First-principles data

| formula | symmetry | case | functional | remark | electronic heat capacity coefficient γ [mJ/(mol K²)] | measured |
|---|---|---|---|---|---|---|
| Mo2C | Pnnm | - | PBEsol+DMFT | - | 4.710 | MoC0.5 (α-Mo2C, orthorhombic, Pbcn): Sommerfeld coefficient = 3.41 mJ/(mol K²) (carbon ordered, low-temperature heat capacity) |
| tetragonal CoNi2Pd2 | I4/mmm, tetragonal | - | PBEsol+DMFT | - | 127.00 | - |
| orthorhombic Sc2CoIn | Cmmm, orthorhombic | - | PBEsol+DMFT | - | 8.968 | - |
| orthorhombic Ru2RhAl3 | Cmmm, orthorhombic | - | PBEsol+DMFT | - | 9.942 | - |
| trigonal CoAg4Cu3 | P3m1, trigonal | - | PBEsol+DMFT | - | 82.24 | - |
| Pd2Co3Pt2Ni | I-4m2 | - | PBEsol+DMFT | - | 195.76 | - |
| tetragonal Y2TiNiSi2 | P-4m2, tetragonal | - | PBEsol+DMFT | - | 29.352 | - |
| orthorhombic Co5Al3 | Cmmm, orthorhombic | - | PBEsol+DMFT | - | 149.60 | - |
| hexagonal Y2Ni2Te | P-6m2, hexagonal | (11-20) surface, 4.0 Å slab | PBEsol+DMFT | - | 8.505 | - |
| orthorhombic YNiGe2 | Cmcm, orthorhombic | - | PBEsol+DMFT | - | 4.388 | - |
| orthorhombic LaPdIn2 | Cmcm, orthorhombic | (001) surface, 7.5 Å slab | PBEsol+DMFT | - | 7.880 | - |
| tetragonal CoZn6Pd | P4/mmm, tetragonal | pressurized to 10 GPa | PBEsol+DMFT | - | 10.976 | - |
| tetragonal NbRh | P4/mmm, tetragonal | (101) surface, 4.6 Å slab | PBEsol+DMFT | doubtful: the cells may differ in a second way, such as a distortion that only some of them made, so their differences needn't come from the stated change | 8.638 | - |
| monoclinic Fe2Co2Al7 | C2/m, monoclinic | - | PBEsol+DMFT | - | 39.48 | - |
| orthorhombic V4Nb2MoWSe16 | Amm2, orthorhombic | - | PBEsol+DMFT | - | 87.82 | - |
| orthorhombic TaMo2 | Cmcm, orthorhombic | - | PBEsol+DMFT | - | 4.080 | - |
| tetragonal TaCo | P4/nmm, tetragonal | - | PBEsol+DMFT | - | 9.200 | - |
| rhombohedral Al2Ni3As | R-3m, rhombohedral | - | PBEsol+DMFT | - | 5.718 | - |
| Y3RhGa3Sn2 | P-62m | (10-10) surface, 6.2 Å film | PBEsol+DMFT | - | 14.742 | - |
| tetragonal RhNi3 | I4/mmm, tetragonal | lattice parameters set to CoNi3 values | PBEsol+DMFT | - | 34.408 | - |
| NiAu3In | I4mm | at 5 GPa | PBEsol+DMFT | - | 8.905 | - |
| rhombohedral YCo2Zn | R3m, rhombohedral | (11-20) surface, 4.0 Å slab | PBEsol+DMFT | - | 35.832 | - |
| MnP-type vanadium(II) sulfide (VS) | - | - | PBEsol+DMFT | - | 7.052 | - |
| monoclinic HfZrTaNbSn2 | C2, monoclinic | - | PBEsol+DMFT | - | 6.672 | - |
| orthorhombic Mn4Cr3Ru | Pmmm, orthorhombic | - | PBEsol+DMFT | - | 64.840 | - |
| TaCrB4 | P6/mmm | (11-20) surface, 6.1 Å film | PBEsol+DMFT | - | 4.968 | - |
| tetragonal Co3Pt | I4/mmm, tetragonal | - | PBEsol+DMFT | - | 51.40 | - |
| hexagonal Ni2GaAl | P63/mmc, hexagonal | - | PBEsol+DMFT | - | 4.920 | - |
| monoclinic TlFeSe2 | C2/m, monoclinic | (100) surface, 5.1 Å slab | PBEsol+DMFT | - | 20.564 | - |
| monoclinic PdNiGe | P21/m, monoclinic | - | PBEsol+DMFT | - | 1.209 | - |
| hexagonal Ti2TaZn6 | P6/mmm, hexagonal | - | PBEsol+DMFT | - | 21.924 | - |
| Hf3TiCN3 | Amm2 | - | PBEsol+DMFT | - | 6.824 | - |